Computed values

Task: estimate the PET-OMat, harmonic, on a structure that the potential relaxed and DFT didn't result for CY [C2/m].
Answer: ratio of the lowest phonon gap's upper edge to its lower (1 if there is no gap) by a learned potential 1.03, zero-point energy by a learned potential 55.9 meV per atom and vibrational entropy at 298 K by a learned potential 48.2 J/(mol K)

Q: What does r2SCAN give for Ag2MgTeS4 [Imma]?
A: The energy above hull is 76 meV/atom, the cohesive energy is 3.10 eV/atom, the states at Fermi level is 0.06 per eV per atom, the unenhanced Sommerfeld coefficient is 1.04 mJ/(mol K²), the density is 5.21 g/cm³ and the formation energy with spin-orbit coupling is -0.404 eV/atom.

Task: estimate the r2SCAN result for Ge2IrLaRu [I-4m2].
Answer: energy above hull 0.0 meV/atom, cohesive energy 5.85 eV/atom, states at Fermi level 0.46 per eV per atom, unenhanced Sommerfeld coefficient 5.45 mJ/(mol K²), density 10.23 g/cm³ and formation energy with spin-orbit coupling -0.821 eV/atom

Task: estimate the r2SCAN result for Fe4Ti5V [P4/mmm].
Answer: energy above hull 9 meV/atom, cohesive energy 4.85 eV/atom, states at Fermi level 0.46 per eV per atom, unenhanced Sommerfeld coefficient 10.7 mJ/(mol K²) and density 6.42 g/cm³

When PdTe2 (P-3m1) is measured, the linear thermal expansion coefficient is 12 10⁻⁶/K (Cd(OH)2 (C6) type, along a, 293 to 847 K, high-temperature X-ray diffraction), the heat capacity is 76.6 J/(mol K) (merenskyite, 298.15 K) and the standard entropy is 30.25 cal/(mol K) (298 K).
Task: estimate the PBEsol result for CdI2-type PdTe2.
Answer: mean linear thermal expansion coefficient at 300 K 12.14 10⁻⁶/K, mean Grüneisen parameter at 300 K 1.454, heat capacity at constant pressure at 300 K 74.73 J/(mol K) and entropy at 298.15 K 123.45 J/(mol K)

Task: estimate the r2SCAN result for AcF8KRb2 [I-4m2].
Answer: energy above hull 128 meV/atom, cohesive energy 3.99 eV/atom, states at Fermi level 0.31 per eV per atom, unenhanced Sommerfeld coefficient 8.9 mJ/(mol K²), density 4.11 g/cm³ and formation energy with spin-orbit coupling -2.916 eV/atom

Q: What does PBEsol+DMFT give for Co13Ti3 [P-6m2] (at 8 GPa)?
A: The electronic heat capacity coefficient γ is 110.75 mJ/(mol K²).

Task: estimate the r²SCAN+rVV10 result for Cs2HfI6 [Fm-3m].
Answer: vibrational entropy (50 K) 144.9 J/(mol K), vibrational entropy (100 K) 271.8 J/(mol K), vibrational entropy (200 K) 418.5 J/(mol K), vibrational entropy (298 K) 506.7 J/(mol K), vibrational entropy (600 K) 662.4 J/(mol K) and vibrational entropy (1000 K) 776.7 J/(mol K)

Task: estimate the PET-OMat, harmonic, at constant volume, on a structure that the potential relaxed and DFT didn't result for BaNb2Co2As4 [Pmna].
Answer: harmonic heat capacity at 298 K by a learned potential 212.4 J/(mol K)

Task: estimate the r2SCAN result for PbPdTi [F-43m].
Answer: lowest optical phonon at the zone centre (negative if imaginary) 162.6 cm⁻¹, mean linear thermal expansion coefficient at 300 K 9.279 10⁻⁶/K, mean Grüneisen parameter at 300 K 1.733, heat capacity at constant pressure at 300 K 72.30 J/(mol K) and entropy at 298.15 K 109.50 J/(mol K)

Q: What does r2SCAN give for CrRhTaTi [F-43m]?
A: The energy above hull is 95 meV/atom, the cohesive energy is 5.72 eV/atom, the states at Fermi level is 0.28 per eV per atom, the unenhanced Sommerfeld coefficient is 2.68 mJ/(mol K²), the density is 10.85 g/cm³ and the formation energy with spin-orbit coupling is -0.334 eV/atom.

Q: What does r2SCAN give for Al2La6Pd [P-62m]?
A: The energy above hull is 57 meV/atom, the cohesive energy is 4.23 eV/atom, the states at Fermi level is 1.11 per eV per atom, the unenhanced Sommerfeld coefficient is 23.58 mJ/(mol K²) and the density is 6.01 g/cm³.